Computed values

r²SCAN gives rhombohedral Ba2Pd17 in R-3m a unit cell volume (hexagonal axes, 57 atoms) of 1006 Å³ and a volume per atom of 17.65 Å³. r²SCAN predicts that SrRuN2 in P4/mmm has a unit cell volume (4 atoms) of 57.72 Å³.